crystal, space group, method, result
PbCu₂MnCl₆, R3̄, r2SCAN+U, "conventional cell volume (hexagonal axes, Z = 3) 728.4 Å³"
Y₃Rh₂Cu₂Zn₄, Immm, r2SCAN, conventional cell volume 396.2 Å³; number of atoms in the cell 22
La₂Rh₃Hg, R3̄m, vdW-DF3-opt1, conventional cell volume (hexagonal axes) 356.9 Å³; number of formula units Z 3
V₃Ag, Cmmm, PBEsol, conventional cell volume 111.2 Å³; number of formula units Z 2
TiRhP, Pnma, HSEsol, conventional cell volume 158.2 Å³; number of atoms in the cell 12
Li₃B₄N₅, Cm, r2SCAN, conventional cell volume 212.6 Å³; number of atoms in the cell 24
BaGa4Se7, Pc, vdW-DF-cx, conventional cell volume (Z = 2) 624.2 Å³
Ti₃C₂Ge, P6₃/mmc, PBE, conventional cell volume (Z = 2) 148.7 Å³
Ba₂GdAlTe₅, P1̄, r2SCAN+rVV10, conventional cell volume (18 atoms) 641.9 Å³
beta-potassium bismuth sulfide, -, PBE, conventional cell volume (hexagonal axes) 334.6 Å³; number of formula units Z 3
Sb5Se5S2, P1, r2SCAN, conventional cell volume (24 atoms) 748.6 Å³; volume per atom 31.19 Å³
TiAg₂, P6/mmm, HSE06, conventional cell volume (Z = 1) 51.31 Å³